First-principles data

Within HSE06, minrecordite CaZnC₂O₆ is found to have a calculated least direct gap of 7.11 eV and a calculated band gap with spin-orbit coupling of 6.18 eV. Within r2SCAN+rVV10, Al₂Ti₃N₂ in No. 166 is found to have a net moment of 0.00 μB per atom. Within r²SCAN, PdRhBa₄ in No. 14 is found to have a density of 4.89 g/cm³. 4H-germanium (-2.4% uniaxial strain along [11-20]) was studied in HSE06, where its lowest optical phonon at the zone centre (negative if imaginary) equals 51.71 cm⁻¹. Sn₃Ag₄Te₈ in No. 166 was studied in r2SCAN+rVV10, where its mean Bader basin volume (Ag) equals 22.1 Å³, its mean Bader basin volume (Sn) equals 21.2 Å³ and its mean Bader basin volume (Te) equals 36.9 Å³. Within r²SCAN, GaTlTeO₆ in No. 163 is found to have a nearest neighbours (Te–O) of 1.93 Å, a nearest neighbours (Ga–O) of 1.97 Å and a nearest neighbours (Tl–O) of 2.28 Å. Within r²SCAN, Au₄Sc₄La₅ in No. 87 is found to have an electrons per atom (filled shells, La 5d) of 2.4, a band centre from the Fermi level (filled shells, La 5d) of -1.44 eV, an electrons per atom (filled shells, La 4f) of 0.1, a band centre from the Fermi level (filled shells, La 4f) of -1.33 eV, an electrons per atom (filled shells, Sc 3d) of 1.8 and a band centre from the Fermi level (filled shells, Sc 3d) of -1.25 eV. the (001) Ag₂Te₂Se surface in No. 12 (17.1 Å film) was studied in TASK, where its density of states within about 0.2 eV of the Fermi level equals 0.653 states/eV per atom.